According to r2SCAN meta-GGA, In4Rh2CaBa (Amm2) has a colour parameter L* of 75, an a* coordinate in CIELAB color space of 2, a CIELAB b* of 3 and a CIELAB chroma C* of 3.

At the r2SCAN meta-GGA level, Cu2PdMg6 (Immm) shows a colour parameter L* of 92, an a* coordinate in CIELAB color space of 0.00, a CIELAB b* of 3 and a CIELAB chroma C* of 3.

At the r2SCAN meta-GGA level, Ir6RhTi (Fm-3m) shows a colour parameter L* of 88, an a* coordinate in CIELAB color space of -3, a CIELAB b* of 4 and a CIELAB chroma C* of 5.

According to r2SCAN+rVV10, Sb2AsTe (R-3m) has a colour parameter L* of 96, an a* coordinate in CIELAB color space of 0.00, a CIELAB b* of 0.00 and a CIELAB chroma C* of 0.00.

According to r2SCAN meta-GGA, Pt2BiO6 (P-31m) has a colour parameter L* of 56, an a* coordinate in CIELAB color space of -3, a CIELAB b* of -4 and a CIELAB chroma C* of 5.

At the r2SCAN meta-GGA level, GaCu3La2 (Pmm2) shows a colour parameter L* of 80, an a* coordinate in CIELAB color space of 7, a CIELAB b* of 11 and a CIELAB chroma C* of 13.

According to r2SCAN meta-GGA, Al4RuNi3 (P4/mmm) has a colour parameter L* of 76, an a* coordinate in CIELAB color space of -5, a CIELAB b* of 4 and a CIELAB chroma C* of 6.

At the r2SCAN meta-GGA level, CuSrBaGeSi2 (Fmmm) shows a colour parameter L* of 71, an a* coordinate in CIELAB color space of -4, a CIELAB b* of 1 and a CIELAB chroma C* of 4.

At the r2SCAN+rVV10 level, Bi4InSr2 (I4/mmm) shows a colour parameter L* of 87, an a* coordinate in CIELAB color space of 1, a CIELAB b* of 2 and a CIELAB chroma C* of 2.

According to r2SCAN meta-GGA, RhNiFe (Imm2) has a colour parameter L* of 82, an a* coordinate in CIELAB color space of 1, a CIELAB b* of 0.00 and a CIELAB chroma C* of 1.

According to r2SCAN meta-GGA, ZnAuCa3 (C2/m) has a colour parameter L* of 87, an a* coordinate in CIELAB color space of -3, a CIELAB b* of 8 and a CIELAB chroma C* of 9.

According to r2SCAN meta-GGA, GaMnMo2N (P4/mmm) has a colour parameter L* of 79, an a* coordinate in CIELAB color space of 0.00, a CIELAB b* of 2 and a CIELAB chroma C* of 2.

According to r2SCAN meta-GGA, Al3Cu2Mn (P4/mmm) has a colour parameter L* of 82, an a* coordinate in CIELAB color space of 0.00, a CIELAB b* of -1 and a CIELAB chroma C* of 1.

At the r2SCAN meta-GGA level, Ru5Zr2B2P (P4/mbm) shows a colour parameter L* of 77, an a* coordinate in CIELAB color space of -1, a CIELAB b* of 1 and a CIELAB chroma C* of 2.

At the r2SCAN meta-GGA level, Pt3Zn3Ga (R-3m) shows a colour parameter L* of 82, an a* coordinate in CIELAB color space of 4, a CIELAB b* of 14 and a CIELAB chroma C* of 15.

According to r2SCAN meta-GGA, BiCoLa4 (C2/m) has a colour parameter L* of 76, an a* coordinate in CIELAB color space of 1, a CIELAB b* of 1 and a CIELAB chroma C* of 2.

At the r2SCAN meta-GGA level, SrIr2GeSi (P4/nmm) shows a colour parameter L* of 77, an a* coordinate in CIELAB color space of 6, a CIELAB b* of 4 and a CIELAB chroma C* of 7.

At the r2SCAN meta-GGA level, PdNi3Ca2Ge4 (P-4m2) shows a colour parameter L* of 80, an a* coordinate in CIELAB color space of 3, a CIELAB b* of 10 and a CIELAB chroma C* of 11.

According to r2SCAN meta-GGA, Al2NbZr3C2 (P3m1) has a colour parameter L* of 72, an a* coordinate in CIELAB color space of 2, a CIELAB b* of -2 and a CIELAB chroma C* of 3.

At the r2SCAN meta-GGA level, Pd2ScY (P4/mmm) shows a colour parameter L* of 74, an a* coordinate in CIELAB color space of 7, a CIELAB b* of 20 and a CIELAB chroma C* of 21.

According to r2SCAN meta-GGA, ZnMn2Cr (Fm-3m) has a colour parameter L* of 68, an a* coordinate in CIELAB color space of -7, a CIELAB b* of -6 and a CIELAB chroma C* of 9.

According to r2SCAN meta-GGA, Co2GeP (P2_1/c) has a colour parameter L* of 76, an a* coordinate in CIELAB color space of 2, a CIELAB b* of 7 and a CIELAB chroma C* of 7.

At the r2SCAN meta-GGA level, Ca2LaIn9 (P4/mmm) shows a colour parameter L* of 92, an a* coordinate in CIELAB color space of -1, a CIELAB b* of 2 and a CIELAB chroma C* of 2.

According to r2SCAN meta-GGA, Th4P3S (R-3m) has a colour parameter L* of 57, an a* coordinate in CIELAB color space of 25, a CIELAB b* of 10 and a CIELAB chroma C* of 26.